DFT results

We ran r2SCAN on DyCoC2 [Amm2, No. 38] and found that its ħω_p is 2.15 eV, its Fermi-surface rms average of v_F is 2.51 ×10⁵ m/s, its figure of merit ρ_0λ is 28.6 ×10⁻¹⁶ Ω m², its lowest Drude plasma frequency is 2.03 eV, its plasma frequency along the direction where it is highest is 2.36 eV and its resistivity scaling figure of merit ρλ for the best axis is 22.2 ×10⁻¹⁶ Ω m².
When Y2Pd9Ag [P4/mmm, No. 123] is calculated with r2SCAN, the ħω_p is 3.65 eV, the Fermi-surface rms average of v_F is 3.22 ×10⁵ m/s, the figure of merit ρ_0λ is 15.0 ×10⁻¹⁶ Ω m², the lowest Drude plasma frequency is 3.11 eV, the plasma frequency along the direction where it is highest is 3.90 eV and the resistivity scaling figure of merit ρλ for the best axis is 14.1 ×10⁻¹⁶ Ω m².
We ran r²SCAN+rVV10 on Rb3Tl2US6 [C2/m, No. 12] and found that its ħω_p is 0.84 eV, its Fermi-surface rms average of v_F is 1.91 ×10⁵ m/s, its figure of merit ρ_0λ is 151 ×10⁻¹⁶ Ω m², its lowest Drude plasma frequency is 0.10 eV, its plasma frequency along the direction where it is highest is 1.14 eV and its resistivity scaling figure of merit ρλ for the best axis is 86.1 ×10⁻¹⁶ Ω m².
We ran r2SCAN on YSc3Au4 [R-3m, No. 166] and found that its ħω_p is 4.12 eV, its Fermi-surface rms average of v_F is 4.88 ×10⁵ m/s, its figure of merit ρ_0λ is 15.0 ×10⁻¹⁶ Ω m², its lowest Drude plasma frequency is 4.05 eV, its plasma frequency along the direction where it is highest is 4.15 eV and its resistivity scaling figure of merit ρλ for the best axis is 14.9 ×10⁻¹⁶ Ω m².
When Pd7GaP2 [I4/mmm, No. 139] is calculated with r2SCAN, the ħω_p is 4.28 eV, the Fermi-surface rms average of v_F is 5.25 ×10⁵ m/s, the figure of merit ρ_0λ is 16.9 ×10⁻¹⁶ Ω m², the lowest Drude plasma frequency is 4.00 eV, the plasma frequency along the direction where it is highest is 4.42 eV and the resistivity scaling figure of merit ρλ for the best axis is 15.4 ×10⁻¹⁶ Ω m².
We ran r2SCAN on Ce3Mg2Pt3Ga [Amm2] and found that its ħω_p is 2.64 eV, its Fermi-surface rms average of v_F is 2.17 ×10⁵ m/s, its lowest Drude plasma frequency is 2.02 eV and its plasma frequency along the direction where it is highest is 3.37 eV.
We ran r²SCAN+rVV10 on Ba2Pd2Sb [C2/c] and found that its ħω_p is 1.85 eV, its Fermi-surface rms average of v_F is 2.55 ×10⁵ m/s, its figure of merit ρ_0λ is 42.2 ×10⁻¹⁶ Ω m², its lowest Drude plasma frequency is 1.19 eV, its plasma frequency along the direction where it is highest is 2.29 eV and its resistivity scaling figure of merit ρλ for the best axis is 30.4 ×10⁻¹⁶ Ω m².
We ran r2SCAN on Ca3Ni6Sb4As2 [Immm, No. 71] and found that its ħω_p is 3.91 eV, its Fermi-surface rms average of v_F is 4.89 ×10⁵ m/s, its figure of merit ρ_0λ is 16.8 ×10⁻¹⁶ Ω m², its lowest Drude plasma frequency is 2.54 eV, its plasma frequency along the direction where it is highest is 4.91 eV and its resistivity scaling figure of merit ρλ for the best axis is 11.5 ×10⁻¹⁶ Ω m².
When Sc8FeCo2 [C2/m] is calculated with r2SCAN, the ħω_p is 1.70 eV, the Fermi-surface rms average of v_F is 1.41 ×10⁵ m/s, the figure of merit ρ_0λ is 25.8 ×10⁻¹⁶ Ω m², the lowest Drude plasma frequency is 1.10 eV, the plasma frequency along the direction where it is highest is 2.38 eV and the resistivity scaling figure of merit ρλ for the best axis is 14.0 ×10⁻¹⁶ Ω m².
We ran r2SCAN on Mg5Ag4Zn2 [P-1, No. 2] and found that its ħω_p is 6.95 eV, its Fermi-surface rms average of v_F is 11.3 ×10⁵ m/s, its figure of merit ρ_0λ is 12.2 ×10⁻¹⁶ Ω m², its lowest Drude plasma frequency is 6.35 eV, its plasma frequency along the direction where it is highest is 7.24 eV and its resistivity scaling figure of merit ρλ for the best axis is 11.0 ×10⁻¹⁶ Ω m².
We ran r2SCAN on Y2Ni3PtAs4 [P-4m2, No. 115] and found that its ħω_p is 3.96 eV, its Fermi-surface rms average of v_F is 5.25 ×10⁵ m/s, its figure of merit ρ_0λ is 17.6 ×10⁻¹⁶ Ω m², its lowest Drude plasma frequency is 3.34 eV, its plasma frequency along the direction where it is highest is 4.24 eV and its resistivity scaling figure of merit ρλ for the best axis is 14.9 ×10⁻¹⁶ Ω m².
We ran r2SCAN on Rb5Np2O8(O2)2 [C2/m, No. 12] and found that its ħω_p is 0.20 eV, its Fermi-surface rms average of v_F is 0.33 ×10⁵ m/s, its figure of merit ρ_0λ is 456 ×10⁻¹⁶ Ω m², its lowest Drude plasma frequency is 0.16 eV, its plasma frequency along the direction where it is highest is 0.23 eV and its resistivity scaling figure of merit ρλ for the best axis is 387 ×10⁻¹⁶ Ω m².
When SnSbSe4 [P2/m, No. 10] is calculated with r²SCAN+rVV10, the ħω_p is 2.57 eV, the Fermi-surface rms average of v_F is 4.37 ×10⁵ m/s, the figure of merit ρ_0λ is 34.2 ×10⁻¹⁶ Ω m², the lowest Drude plasma frequency is 1.54 eV, the plasma frequency along the direction where it is highest is 3.16 eV and the resistivity scaling figure of merit ρλ for the best axis is 22.4 ×10⁻¹⁶ Ω m².
When Sr2MgGa3 [Fmmm] is calculated with r2SCAN, the ħω_p is 2.70 eV, the Fermi-surface rms average of v_F is 4.37 ×10⁵ m/s, the figure of merit ρ_0λ is 32.2 ×10⁻¹⁶ Ω m², the lowest Drude plasma frequency is 2.32 eV, the plasma frequency along the direction where it is highest is 3.07 eV and the resistivity scaling figure of merit ρλ for the best axis is 25.4 ×10⁻¹⁶ Ω m².
When Nb12AuGa3 [Pmmm, No. 47] is calculated with r2SCAN, the ħω_p is 2.97 eV, the Fermi-surface rms average of v_F is 2.04 ×10⁵ m/s, the figure of merit ρ_0λ is 12.8 ×10⁻¹⁶ Ω m², the lowest Drude plasma frequency is 2.59 eV, the plasma frequency along the direction where it is highest is 3.17 eV and the resistivity scaling figure of merit ρλ for the best axis is 11.6 ×10⁻¹⁶ Ω m².
When Bi7Sb [Cm, No. 8] is calculated with r²SCAN+rVV10, the ħω_p is 1.76 eV, the Fermi-surface rms average of v_F is 7.30 ×10⁵ m/s, the figure of merit ρ_0λ is 121 ×10⁻¹⁶ Ω m², the lowest Drude plasma frequency is 1.71 eV, the plasma frequency along the direction where it is highest is 1.81 eV and the resistivity scaling figure of merit ρλ for the best axis is 118 ×10⁻¹⁶ Ω m².
We ran r2SCAN on Y2PtGe6 [Amm2, No. 38] and found that its ħω_p is 4.10 eV, its Fermi-surface rms average of v_F is 7.61 ×10⁵ m/s, its figure of merit ρ_0λ is 23.8 ×10⁻¹⁶ Ω m², its lowest Drude plasma frequency is 2.41 eV, its plasma frequency along the direction where it is highest is 5.07 eV and its resistivity scaling figure of merit ρλ for the best axis is 16.1 ×10⁻¹⁶ Ω m².
We ran r2SCAN on RhPdCuSb [F-43m, No. 216] and found that its ħω_p is 6.41 eV, its Fermi-surface rms average of v_F is 6.60 ×10⁵ m/s and its figure of merit ρ_0λ is 8.11 ×10⁻¹⁶ Ω m².
When Au6Zn8Sn [R-3] is calculated with r2SCAN, the ħω_p is 5.14 eV, the Fermi-surface rms average of v_F is 8.53 ×10⁵ m/s, the figure of merit ρ_0λ is 17.1 ×10⁻¹⁶ Ω m², the lowest Drude plasma frequency is 4.62 eV, the plasma frequency along the direction where it is highest is 5.38 eV and the resistivity scaling figure of merit ρλ for the best axis is 16.2 ×10⁻¹⁶ Ω m².
We ran r2SCAN on CaMg6Zr [P4/mmm, No. 123] and found that its ħω_p is 2.73 eV, its Fermi-surface rms average of v_F is 3.75 ×10⁵ m/s, its figure of merit ρ_0λ is 27.2 ×10⁻¹⁶ Ω m², its lowest Drude plasma frequency is 2.28 eV, its plasma frequency along the direction where it is highest is 2.92 eV and its resistivity scaling figure of merit ρλ for the best axis is 24.1 ×10⁻¹⁶ Ω m².
When ScTi2Sn [Cmcm, No. 63] is calculated with r2SCAN, the ħω_p is 1.71 eV, the Fermi-surface rms average of v_F is 1.86 ×10⁵ m/s, the figure of merit ρ_0λ is 38.3 ×10⁻¹⁶ Ω m², the lowest Drude plasma frequency is 0.91 eV, the plasma frequency along the direction where it is highest is 2.34 eV and the resistivity scaling figure of merit ρλ for the best axis is 21.2 ×10⁻¹⁶ Ω m².
When La2Ga2Se [R-3m, No. 166] is calculated with r²SCAN+rVV10, the ħω_p is 2.67 eV, the Fermi-surface rms average of v_F is 4.51 ×10⁵ m/s, the figure of merit ρ_0λ is 32.9 ×10⁻¹⁶ Ω m², the lowest Drude plasma frequency is 2.44 eV, the plasma frequency along the direction where it is highest is 3.07 eV and the resistivity scaling figure of merit ρλ for the best axis is 25.0 ×10⁻¹⁶ Ω m².
We ran r2SCAN on Ca2Zn2Ga [C2/m, No. 12] and found that its ħω_p is 3.79 eV, its Fermi-surface rms average of v_F is 4.87 ×10⁵ m/s, its figure of merit ρ_0λ is 17.8 ×10⁻¹⁶ Ω m², its lowest Drude plasma frequency is 2.67 eV, its plasma frequency along the direction where it is highest is 4.80 eV and its resistivity scaling figure of merit ρλ for the best axis is 11.4 ×10⁻¹⁶ Ω m².
When Ca2ScNi7P3 [I-4m2] is calculated with r2SCAN, the ħω_p is 2.66 eV, the Fermi-surface rms average of v_F is 2.74 ×10⁵ m/s, the figure of merit ρ_0λ is 20.4 ×10⁻¹⁶ Ω m², the lowest Drude plasma frequency is 1.10 eV, the plasma frequency along the direction where it is highest is 3.17 eV and the resistivity scaling figure of merit ρλ for the best axis is 14.6 ×10⁻¹⁶ Ω m².